First-principles data

Within r2SCAN meta-GGA, NbV2Sn (Ama2) is found to have an average QTAIM atomic volume of Nb of 17.5 Å³, an average QTAIM atomic volume of V of 13.3 Å³ and an average QTAIM atomic volume of Sn of 22.8 Å³.

Al_Hf in ordered Hf0.5Zr0.5O2 (Pc, monoclinic) (an ordered alloy) was studied in PBE0, where its trap level Et − Ev (0/-) equals 1.42 eV.

The (100) facet of yttrium molybdate (Pba2, orthorhombic) (terminated by O (out of 4 O), with O, half a layer of Y2Mo2O2, 3 O (out of 4 O) and O beneath) was studied in r2SCAN meta-GGA, where its specific surface energy equals 0.63 J m⁻².

MnK2I2Cl2 (C2/m, monoclinic) was studied in r²SCAN+U+rVV10 shifted to the HSE06 gap, where its direct absorption onset at α = 1 μm⁻¹ equals 4.76 eV, its computed energy difference ΔE (absorption onset minus band gap) equals 0.24 eV, its direct absorption onset at α = 10 μm⁻¹ equals 5.17 eV, its direct-transition absorption coefficient α(589 nm) equals 0.00 per μm and its ideal solar cell efficiency η (thickness L = 0.5 μm, direct absorption) equals 0.0 %.

CuNi2Co7 (P3m1, trigonal) (-1.2% uniaxial strain along [0001]) was studied in CHGNet 0.3.0 (machine-learned potential), where its volume per atom equals 10.8 A^3/atom.

Within r²SCAN shifted to the HSE06 gap, ZrCu2TeSe2 (C2/m, monoclinic) is found to have a computed energy difference ΔE (absorption onset minus band gap) of 0.35 eV, a direct absorption onset at α = 10 μm⁻¹ of 1.80 eV, a direct-transition absorption coefficient α(589 nm) of 16 per μm and an ideal solar cell efficiency η (thickness L = 0.5 μm, direct absorption) of 16.9 %.

Within r2SCAN meta-GGA, stannite HgCu2SiTe4 (I-42m, tetragonal) is found to have a computed lowest direct band-gap energy E_dir of 0.316 eV.

Ni5MgP (P4/mmm, tetragonal) was studied in r2SCAN meta-GGA, where its dNN(Ni–P) equals 2.21 Å and its dNN(Mg–Ni) equals 2.53 Å.

Within r²SCAN+rVV10, Cs2Rb3NpS6 (C2/m) is found to have an electric field gradient Vzz at Cs of 10.3 ×10²¹ V/m², a Cs quadrupolar asymmetry parameter ηQ of 0.18, a magnitude of CQ(Cs) of 0.856 MHz and a highest NQR transition frequency for Cs of 0.183 MHz.

Within r2SCAN meta-GGA, chalcopyrite lithium gallium telluride is found to have a bulk modulus B of 30 GPa.

BaLa2ZnO5 (I4/mcm) was studied in HSE06 hybrid DFT, where its ΔEf equals -2.89 eV per atom.

Al4GaCu7 (P-1, triclinic) was studied in r2SCAN meta-GGA, where its volume per atom equals 12.7 A^3/atom.